Computed values

formula & symmetry & theory & DMC atomization energy per atom [eV per atom] \\
\hline
NaMgCl3 & R-3 & diffusion Monte Carlo on cohesion (with LDA's fixed nodes) & 3.52 \\